First-principles data

Within r²SCAN+rVV10, ScCuBaS<sub>3</sub> in Cmcm, #63 is found to have a W<sub>ad</sub> on Ag(001) (r²SCAN+rVV10) of 0.81 J/m^2, a r2SCAN+rVV10 interfacial energy with Ag(001) of 1.20 J/m^2 and a ratio of work of adhesion to work of cohesion for the interface with Ag(001) (DFT, r2SCAN+rVV10) of 0.32.